Within PET-MAD-S 1.6 (machine-learned potential), Cu2MgGeTe4 (space group I-4, tetragonal) is found to have a unit cell volume (Z = 2) of 455.4 Å³ and a volume per atom of 28.46 Å³.

Within GGA-PBEsol, Rh3Cu4 (space group I4/mmm, tetragonal) is found to have a unit cell volume (Z = 2) of 173.3 Å³.

Within B1WC, Ti4Pt4In2BiSb (space group I-4, tetragonal) is found to have a unit cell volume (24 atoms) of 469.6 Å³.

ordered Ge0.2Si0.8C (space group P3m1, trigonal) was studied in MACE-MPA-0 (machine-learned potential), where its unit cell volume equals 109.1 Å³, its number of atoms in the cell equals 10 and its volume per atom equals 10.91 Å³.

Within GGA-PBEsol, Ti2InN MAX phase is found to have a unit cell volume of 112.0 Å³, a number of atoms in the cell of 8 and a volume per atom of 14.01 Å³.

(SBr3)(SO3Cl) (space group P3, trigonal) was studied in r²SCAN+D4, where its unit cell volume equals 256.1 Å³, its number of atoms in the cell equals 9 and its volume per atom equals 28.45 Å³.

Within CHGNet 0.3.0 (machine-learned potential), NiIn2SnO6 (space group P-6m2, hexagonal) is found to have a unit cell volume of 131.5 Å³, a number of atoms in the cell of 10 and a volume per atom of 13.15 Å³.

Within LDA, GaTe (space group I4/mcm) is found to have a unit cell volume (16 atoms) of 417.5 Å³ and a volume per atom of 26.10 Å³.

CoAuCu4Sn6 (space group P-3m1, trigonal) was studied in r²SCAN, where its unit cell volume equals 226.4 Å³ and its number of atoms in the cell equals 12.

Within BEEF-vdW, KNa2Ag3SbP (space group R3m) is found to have a unit cell volume (hexagonal axes, Z = 3) of 634.5 Å³.

Y6Bi5S (space group C2/m, monoclinic) was studied in r²SCAN, where its unit cell volume equals 715.8 Å³ and its number of formula units Z equals 2.

SiSn (space group Pmma, orthorhombic) was studied in HSE06, where its unit cell volume equals 107.2 Å³ and its number of formula units Z equals 2.

In3As2Sb (space group P-3m1, trigonal) was studied in PET-OMat-S (machine-learned potential), where its unit cell volume equals 152.7 Å³ and its number of atoms in the cell equals 6.

LaPSe (space group Pnma, orthorhombic) was studied in r²SCAN, where its unit cell volume (12 atoms) equals 292.5 Å³ and its volume per atom equals 24.38 Å³.

Within PBE0, C15 TmPt2 is found to have a unit cell volume (24 atoms) of 437.0 Å³.

Within r²SCAN, Ta2Cr3B4 (space group P21/c, monoclinic) is found to have a unit cell volume of 177.8 Å³ and a number of atoms in the cell of 18.

Within SCAN+rVV10, BaSrPd2Ga2 (space group P-3m1) is found to have a unit cell volume of 151.7 Å³ and a number of formula units Z of 1.

β-lead monoxide was studied in rev-vdW-DF2, where its unit cell volume (Z = 4) equals 157.2 Å³.

Cu9InSn2 (space group P4/mmm, tetragonal) was studied in PET-OMat-S (machine-learned potential), where its unit cell volume (Z = 1) equals 173.1 Å³.

Y3PdIn5 (space group P-62m, hexagonal) was studied in HISS, where its unit cell volume equals 214.6 Å³ and its number of formula units Z equals 1.

CsNaGa2H8 (space group R-3, rhombohedral) was studied in r²SCAN, where its unit cell volume (hexagonal axes) equals 599.8 Å³ and its number of formula units Z equals 3.

K2ZnI4 (dipotassium tetraiodozincate) (space group P21, monoclinic) was studied in r²SCAN+rVV10, where its unit cell volume equals 557.6 Å³ and its number of formula units Z equals 2.

YbRu2Si2 (space group I4/mmm, tetragonal) was studied in GGA-PBEsol, where its unit cell volume (10 atoms) equals 162.5 Å³.

Bi2TeSe5 (space group P-1, triclinic) was studied in r²SCAN+rVV10, where its unit cell volume equals 688.6 Å³ and its number of formula units Z equals 3.

Pb2BiInS5 (space group Cmc21, orthorhombic) was studied in HSE06, where its unit cell volume (36 atoms) equals 923.3 Å³.

La2MgZn2 (space group P4/mbm) was studied in r²SCAN, where its unit cell volume (10 atoms) equals 270.1 Å³.

Within GGA-PBEsol, V3TiRh2 (space group P4mm, tetragonal) is found to have a unit cell volume of 81.23 Å³ and a number of atoms in the cell of 6.

Within r²SCAN+U, Li5Cr9Mo2O19 (space group P1, triclinic) is found to have a unit cell volume (Z = 1) of 339.1 Å³.

MgPb2Sn2S5 (space group Imm2, orthorhombic) was studied in TM, where its unit cell volume equals 472.8 Å³, its number of atoms in the cell equals 20 and its volume per atom equals 23.64 Å³.

Within r²SCAN, Pd15AgSn4 (space group P4/mmm) is found to have a unit cell volume (20 atoms) of 318.4 Å³.

Within GGA-PBE, CoMg2 (space group P-3m1, trigonal) is found to have a unit cell volume (3 atoms) of 51.37 Å³.

Within GGA-PBEsol, Ag3Cu2Cl5 (space group C2/m, monoclinic) is found to have a unit cell volume (Z = 2) of 423.4 Å³ and a volume per atom of 21.17 Å³.